r2SCAN meta-GGA gives CaAgBi (Pnma, no. 62) a ΔHf of -0.64 eV/atom.
r2SCAN meta-GGA predicts that Sr2Ta2W2O13 (I4/mmm) has a theoretical bandgap of 0.69 eV.
r2SCAN meta-GGA predicts that Na6Ge2O7 (P-421m, no. 113) has a theoretical density of 3.21 g/cm^3, a formation energy with respect to competing phases of 29 meV atom⁻¹ and a cohesive energy of 4.15 eV/atom.
DFT (PBEsol) gives TiRhAl2 (P-6m2, no. 187) (using the TiAgAl2 cell parameters) a mean NN distance of 2.672 Å and an average nearest-neighbor distance at the 12-coordinate Rh site of 2.744 Å.
r2SCAN+rVV10 predicts that Zn2In2S5 (R3m, no. 160) has a theoretical bandgap of 0.37 eV. Experiment gives it a band gap of 2.65 eV (IIIa, 77 K, direct, E perpendicular to c, reflection).
r2SCAN+U, at the ground state's structure gives beta-potassium silanide (Pnma, no. 62) an estimated energy gap from the Eu²⁺ 5d level to the bottom of the conduction band of 0.96 eV.
PET-OMAD-S (machine-learned potential) gives NaGe3 (Pm-3m, no. 221) a K0 of 52 GPa.
r2SCAN+U predicts that Fe3CrO6 (R32, no. 155) has a theoretical density of 5.22 g/cm^3 and a formation energy with respect to competing phases of 10 meV atom⁻¹.
r2SCAN meta-GGA gives EuGdLuO4 (Pmc21, no. 26) a magnetic moment of 0.00 Bohr magnetons per atom.
r2SCAN meta-GGA gives Na2SiO2(OH)2 (C2, no. 5) a magnetic moment of 0.00 Bohr magnetons per atom.
r2SCAN meta-GGA predicts that TlFeF4 (P4/mmm, no. 123) has an average electron effective mass of 46.26 m₀.
PW91 gives CoCuAl2 (Fm-3m) an electronic DOS in a window of about ±0.2 eV centered on the Fermi energy of 0.512 states/eV per atom and a mean carrier speed at the Fermi energy of 5.579 10⁵ m/s.
the free ion's multiplets predicts that Ba2EuBiO6 (C2/m, no. 12) has a free-ion μ_eff of the f ion at room temperature of 3.1 μB.
a switching path (energies and Berry phases in r2SCAN+rVV10) gives Cs2TeS2 (Cmc21, no. 36) an intrinsic ferroelectric switching field Esw of 19.8 MV/cm.
HSE06 hybrid DFT predicts that TlHgF3 (Cmcm, no. 63) has a theoretical bandgap of 2.82 eV.
PBEsol on HSE06 bands + spin-orbit coupling gives SrAlGeH (P3m1, no. 156) a basal-plane hole mobility at room temperature of 266.3 cm²/Vs, a c-axis μp at room temperature of 160.3 cm²/Vs, a mean μp within the strained plane at room temperature of 266.3 cm²/Vs and a hole mobility perpendicular to the strained plane at room temperature of 160.3 cm²/Vs.